amorphous LaSiO (atomic ratio La:Si:O = 18.2:18.2:63.6), interstitial N atom, site average
functional: HSE
remark: this method failed its lab check; a learned potential made the glass
(-/3-) transition level above the valence band: 3.26 eV
(-/3-) transition level below the conduction band: 2.58 eV
(0/3-) transition level above the valence band: 3.20 eV
(0/3-) transition level below the conduction band: 2.63 eV

orthorhombic ordered Cd0.75Zn0.25O (space group Pmn21), missing O atom, crystallographic site 4b, atomic coordinates (0.23, 0.68, 0.6)
functional: HSE
remark: further charges may be stable
(2+/0) transition level above the valence band: 1.19 eV
(2+/0) transition level below the conduction band: 0.11 eV

alpha-Al2O3, N-on-O substitution adjacent to a missing Al atom
functional: HSE
remark: N_O–v_Al(+1) can rearrange into a lower defect; N_O–v_Al can rearrange into a lower defect
(+/0) donor level above the valence band: 2.30 eV
(+/0) donor level below the conduction band: 5.81 eV

amorphous ZrSiO (atomic ratio Zr:Si:O = 16.7:16.7:66.7), W-on-Zr substitution, site average
functional: HSE
remark: this method failed its lab check; a learned potential made the glass
(2+/+) double donor level above the valence band: 2.74 eV
(2+/+) double donor level below the conduction band: 2.83 eV
(+/0) donor level above the valence band: 3.70 eV
(+/0) donor level below the conduction band: 1.87 eV
(0/-) acceptor level above the valence band: 4.61 eV
(0/-) acceptor level below the conduction band: 0.96 eV